1. ScAuSnS2Se in Cmcm, Pb_Au center, 1/6 substitution: HSE06 computed energy of the lowest unoccupied state relative to the highest occupied state 0.000 eV
2. CdSn5Te6 in C2/m, Bi_Sn center (site 1 of 3), 1/15 substitution: OFR2 computed energy of the lowest unoccupied state relative to the highest occupied state 0.000 eV
3. hexagonal moly disilicide, Sn_Si center, 2.78% Sn doping: r2SCAN computed energy of the lowest unoccupied state relative to the highest occupied state 0.117 eV
4. Cd7SnS2Se6 in Cm, neutral Vac_Se center (site 6 of 6), periodic cell with 32 atoms: HSE06 computed energy of the lowest unoccupied state relative to the highest occupied state 0.000 eV